- HfZrC2 [R-3m]: DFT-r2SCAN cell volume V (hexagonal axes) 153.4 Å³, number of formula units Z 3
- TiTaCo3Al3 [P-4m2]: PET-OMat-S (machine-learned potential) cell volume V (8 atoms) 109.6 Å³